{"formula": "H2SeO3", "sg": "P212121", "xc": "r2SCAN with spin–orbit coupling", "valence-band spin splitting [meV]": 1, "conduction-band spin splitting [meV]": 17, "conduction-band spin-splitting coefficient α [eV Å]": 0.19}
{"formula": "C₆H₄Ag₂N₈", "sg": "Pna2₁", "xc": "r2SCAN with spin–orbit coupling", "valence-band spin splitting [meV]": 6, "conduction-band spin splitting [meV]": 0.00}